| Formula | Space group | Method | Result |
|---|---|---|---|
| Mo1 O3 Sr1 | P-1, no. 2 | HSE06 | electronic permittivity 8.55; refractive index 2.92; birefringence 0.976; reflectance below the gap 0.241; electronic polarisability 11.0 Å³ per formula unit |
| As1 Os2 P3 | Pm, no. 6 | r2SCAN | nearest neighbours (P–P) 2.30 Å; nearest neighbours (As–P) 2.32 Å; nearest neighbours (Os–P) 2.32 Å |
| Al3 Mn1 V12 | Pmmm, no. 47 | r2SCAN | field gradient Vzz (Mn) 0.65 ×10²¹ V/m²; field gradient's asymmetry (Mn) 0.30; quadrupole coupling size (Mn) 5.19 MHz; highest NQR line (Mn) 1.53 MHz |
| Ba2 Cu3 O6 Sr1 | P4/mmm, no. 123 | HSE06 | sizes of the largest moments within atomic spheres (Cu) 0.57 μB; sizes of the largest moments within atomic spheres (O) 0.18 μB |